First-principles data

V₂GeC (#194) by r²SCAN -> field gradient Vzz (V) 0.25 ×10²¹ V/m², field gradient's asymmetry (V) 0.00, quadrupole coupling size (V) 0.317 MHz, highest NQR line (V) 0.068 MHz, field gradient Vzz (Ge) -17.2 ×10²¹ V/m², field gradient's asymmetry (Ge) 0.00
FeIr₃ (#194) by r²SCAN -> field gradient Vzz (Fe) -0.89 ×10²¹ V/m², field gradient's asymmetry (Fe) 0.91
Pa₂O₂SeS₂ (#166) by r2SCAN+rVV10 -> field gradient Vzz (Pa) 66.8 ×10²¹ V/m², field gradient's asymmetry (Pa) 0.00, field gradient Vzz (O) -2.60 ×10²¹ V/m², field gradient's asymmetry (O) 0.00, quadrupole coupling size (O) 1.61 MHz, highest NQR line (O) 0.483 MHz
NiTi₂S₄ (#227) by r²SCAN -> field gradient Vzz (Ni) 0.00 ×10²¹ V/m², field gradient Vzz (Ti) 1.29 ×10²¹ V/m², field gradient's asymmetry (Ti) 0.00, quadrupole coupling size (Ti) 7.68 MHz, highest NQR line (Ti) 1.65 MHz, field gradient Vzz (S) 1.68 ×10²¹ V/m²
ScPd₂Zn₂ (#12) by r²SCAN -> field gradient Vzz (Sc) 4.76 ×10²¹ V/m², field gradient's asymmetry (Sc) 0.15, quadrupole coupling size (Sc) 25.3 MHz, highest NQR line (Sc) 5.41 MHz, field gradient Vzz (Pd) -5.51 ×10²¹ V/m², field gradient's asymmetry (Pd) 0.18
Rb₃Ca₂PaTe₆ (#12) by r2SCAN+rVV10 -> field gradient Vzz (Ca) 0.28 ×10²¹ V/m², field gradient's asymmetry (Ca) 0.40, quadrupole coupling size (Ca) 0.275 MHz, highest NQR line (Ca) 0.058 MHz, field gradient Vzz (Pa) 1.98 ×10²¹ V/m², field gradient's asymmetry (Pa) 0.24
Na3CoIn3O8 (R-3m) by r2SCAN+U -> field gradient Vzz (Na) -1.01 ×10²¹ V/m², field gradient's asymmetry (Na) 0.44, quadrupole coupling size (Na) 2.54 MHz, highest NQR line (Na) 1.31 MHz, field gradient Vzz (Co) 13.5 ×10²¹ V/m², field gradient's asymmetry (Co) 0.00
Ta2VB4 (Immm) by r²SCAN -> field gradient Vzz (Ta) -6.84 ×10²¹ V/m², field gradient's asymmetry (Ta) 0.50, quadrupole coupling size (Ta) 524 MHz, highest NQR line (Ta) 109 MHz, field gradient Vzz (V) -3.01 ×10²¹ V/m², field gradient's asymmetry (V) 0.62